Simulation summary

[r2SCAN] Sm2SCl4(110) surface (C2/c, no. 15), outermost layer Cl, subsurface SmCl2 (remark: 4f levels left out): surface LUMO depth below the bulk conduction band minimum = 0.12 eV, isotropic surface stress f (tensile positive) = 0.4 N/m
[r2SCAN+U] Sr3CaMnO6(11-20) surface (R-3c, no. 167), outermost layer 2 Sr, subsurface 2 O: surface LUMO depth below the bulk conduction band minimum = 0.22 eV, isotropic surface stress f (tensile positive) = 0.9 N/m
[r2SCAN+rVV10] KSbS2(001) surface (C2/c, no. 15), outermost layer S, subsurface KSb: surface LUMO depth below the bulk conduction band minimum = 0.21 eV, isotropic surface stress f (tensile positive) = 0.2 N/m
[r2SCAN] BaNd2CoS5(101) surface (I4/mcm, no. 140), outermost layer a half layer of S, subsurface Nd (remark: 4f levels left out): surface LUMO depth below the bulk conduction band minimum = 0.16 eV, isotropic surface stress f (tensile positive) = 0.2 N/m
[r2SCAN] Zr2O(AsO4)2(001) surface (C2/m, no. 12), outermost layer ZrO3, subsurface OAs: surface LUMO depth below the bulk conduction band minimum = 0.44 eV, isotropic surface stress f (tensile positive) = 0.8 N/m
[r2SCAN+U] SrCo(CO3)2(011) surface (P-1, no. 2), outermost layer O, subsurface O and C: surface LUMO depth below the bulk conduction band minimum = 0.14 eV, isotropic surface stress f (tensile positive) = 1.3 N/m
[r2SCAN+U] ZnNiO2(10-14) surface (R-3m, no. 166), outermost layer ZnNiO2, subsurface ZnNiO2: surface LUMO depth below the bulk conduction band minimum = 0.19 eV, isotropic surface stress f (tensile positive) = 3.9 N/m
[r2SCAN] CuPt2S4(001) surface (P2/m, no. 10), outermost layer a half layer of Pt, subsurface Cu: surface LUMO depth below the bulk conduction band minimum = 0.30 eV, isotropic surface stress f (tensile positive) = -0.1 N/m